First-principles data

Compound & Symmetry & Functional & Result \\
\hline
Al2Cl8KTl & R-3 & r2SCAN shifted to the HSE06 gap+SOC & refractive index at long wavelengths 1.69; electronic permittivity 2.86; refractive index at 589 nm 1.72; birefringence at long wavelengths 0.012; birefringence at 589 nm 0.013; Abbe number 40 \\
PdCr2O6 & Pnnm & r2SCAN+U shifted to the HSE06 gap & refractive index at long wavelengths 2.91; electronic permittivity 8.46; refractive index at 589 nm 3.61; birefringence at long wavelengths 0.079; birefringence at 589 nm 0.593; onset of direct absorption at 1 per μm 2.15 eV \\